{"compound": "Bi2Cu2O2SeS", "space_group": "P4mm, tetragonal", "method": "r²SCAN", "strongest infrared line [cm-1]": 265, "strongest infrared line's intensity [km/mol]": 2427, "total infrared intensity [km/mol]": 8244, "highest polar longitudinal frequency [cm-1]": 504}
{"compound": "ZnTaO3", "space_group": "P-1, triclinic", "method": "r²SCAN", "strongest infrared line [cm-1]": 600, "strongest infrared line's intensity [km/mol]": 1718, "total infrared intensity [km/mol]": 7748, "highest polar longitudinal frequency [cm-1]": 829}